β-lithium orthotantalate in C2/c, native Ta interstitial by r2SCAN with HSE06 band edges → unpaired electrons (charge +5) 0.00, unpaired electrons (charge +3) 0.00, unpaired electrons (charge +2) 1, unpaired electrons (charge +1) 0.00, unpaired electrons (charge 0) 1, unpaired electrons (charge -1) 0.00
BaCa(CO3)2 in P21/m, Ba vacancy by r2SCAN with HSE06 band edges (remark: further charges may be stable) → unpaired electrons (charge -1) 1, unpaired electrons (charge -2) 0.00
keutschite (AgAsCu2S4), Mo incorporated on the As sublattice by r2SCAN with HSE06 band edges → unpaired electrons (charge +1) 0.00, unpaired electrons (charge 0) 1, unpaired electrons (charge -1) 2
MoO3 in Pna21, V on Mo's site by r2SCAN with HSE06 band edges → unpaired electrons (charge +2) 1, unpaired electrons (charge +1) 0.00, unpaired electrons (charge -1) 0.00
tristrontium tungstate (Sr3WO6) in R-3, C incorporated on the O sublattice, 18f lattice site located at 0.03, 0.18, 0.41 by r2SCAN with HSE06 band edges (remark: further charges may be stable) → unpaired electrons (charge +4) 0.00, unpaired electrons (charge +3) 1, unpaired electrons (charge +2) 0.00, unpaired electrons (charge +1) 1, unpaired electrons (charge -2) 0.00
C2Cs2Pt in P-3m1, C monovacancy by r2SCAN with HSE06 band edges → unpaired electrons (charge +2) 0.00, unpaired electrons (charge +1) 1, unpaired electrons (charge 0) 2, unpaired electrons (charge -1) 1
As2Ba3O16P4 in C2/c, N incorporated on the O sublattice, 8f lattice site located at 0.16, 0.43, 0.34 by r2SCAN with HSE06 band edges → unpaired electrons (charge +1) 0.00, unpaired electrons (charge 0) 1, unpaired electrons (charge -1) 0.00
N3NbSr2 in C2/c, O incorporated on the N sublattice, 8f lattice site located at 0.17, 0.34, 0.37 by r2SCAN with HSE06 band edges → unpaired electrons (charge +1) 0.00, unpaired electrons (charge 0) 1, unpaired electrons (charge -1) 0.00
BaBiSbO6 in P-31c, Sn on Bi's site by r2SCAN with HSE06 band edges (remark: further charges may be stable) → unpaired electrons (charge 0) 1, unpaired electrons (charge -1) 0.00
lithium orthoniobate (Li3NbO4) in I-43m, N incorporated on the O sublattice, multiplicity 8, Wyckoff letter c, fractional position 0.11, 0.11, 0.11 by r2SCAN with HSE06 band edges (remark: further charges may be stable) → unpaired electrons (charge +3) 0.00, unpaired electrons (charge +2) 1, unpaired electrons (charge 0) 1, unpaired electrons (charge -1) 0.00
Ga2Mg2S4Se in P-3m1, Ga monovacancy by r2SCAN+rVV10 with HSE06 band edges (remark: further charges may be stable) → unpaired electrons (charge -1) 0.00, unpaired electrons (charge -2) 1, unpaired electrons (charge -3) 0.00
sodium dipotassium citrate (C6H5K2NaO7) in P-1, S incorporated on the O sublattice, Wyckoff site 2i, x = 0.41, y = 0.09, z = 0.2 by r2SCAN+rVV10 with HSE06 band edges (remark: further charges may be stable) → unpaired electrons (charge +2) 0.00, unpaired electrons (charge +1) 1, unpaired electrons (charge 0) 0.00
GeLaSe4Tl in Pbca, La on the Ge site by r2SCAN+rVV10 with HSE06 band edges → unpaired electrons (charge +1) 0.00, unpaired electrons (charge 0) 1, unpaired electrons (charge -1) 0.00
aluminum nitride (AlN) in Fm-3m, Al on the N site by r2SCAN with HSE06 band edges (remark: further charges may be stable) → unpaired electrons (charge +4) 0.00, unpaired electrons (charge +3) 1, unpaired electrons (charge +1) 1, unpaired electrons (charge 0) 0.00, unpaired electrons (charge -1) 1, unpaired electrons (charge -2) 0.00
Al2MgN4Si in I-42m, Ni incorporated on the Mg sublattice by r2SCAN with HSE06 band edges → unpaired electrons (charge +2) 2, unpaired electrons (charge +1) 3, unpaired electrons (charge 0) 2, unpaired electrons (charge -1) 1
Mg3N4SrTi in I4_1/a, Li incorporated on the Mg sublattice, 16f lattice site located at 0.02, 0.41, 0.56 by r2SCAN with HSE06 band edges (remark: further charges may be stable) → unpaired electrons (charge 0) 1, unpaired electrons (charge -1) 0.00
schafarzikite-type MgO4Sb2, Mg monovacancy by r2SCAN with HSE06 band edges (remark: further charges may be stable) → unpaired electrons (charge -1) 1, unpaired electrons (charge -2) 0.00
luzonite-type In0.25Ga0.75N, Fe incorporated on the Ga sublattice by r2SCAN with HSE06 band edges → unpaired electrons (charge +1) 4, unpaired electrons (charge 0) 5
o'-phosphorus pentoxide in Pnma, Cu in an interstitial position by r2SCAN+rVV10 with HSE06 band edges (remark: further charges may be stable) → unpaired electrons (charge +2) 1, unpaired electrons (charge +1) 0.00, unpaired electrons (charge -1) 0.00
wurtz-kesterite Ag2CdS4Sn, Cd on the Sn site by r2SCAN+rVV10 with HSE06 band edges → unpaired electrons (charge 0) 0.00, unpaired electrons (charge -1) 1, unpaired electrons (charge -2) 0.00
rhombohedral YOF in R-3m, interstitial Mo by r2SCAN with HSE06 band edges (remark: further charges may be stable) → unpaired electrons (charge +6) 0.00, unpaired electrons (charge +5) 1, unpaired electrons (charge +4) 2, unpaired electrons (charge +3) 1, unpaired electrons (charge +2) 0.00, unpaired electrons (charge +1) 1
ordered Ga0.2Al0.8Sb in Imm2, Sb on the Ga site by r2SCAN+rVV10 with HSE06 band edges → unpaired electrons (charge +2) 0.00, unpaired electrons (charge +1) 1, unpaired electrons (charge 0) 0.00, unpaired electrons (charge -2) 0.00
ordered Hf0.25Zr0.75O2 in I-42m, Nb incorporated on the Hf sublattice by r2SCAN with HSE06 band edges → unpaired electrons (charge +1) 0.00, unpaired electrons (charge 0) 1, unpaired electrons (charge -1) 2
MgTa2O6 in P42/mnm, Ta on Mg's site by r2SCAN with HSE06 band edges (remark: further charges may be stable) → unpaired electrons (charge +3) 0.00, unpaired electrons (charge +2) 1, unpaired electrons (charge +1) 0.00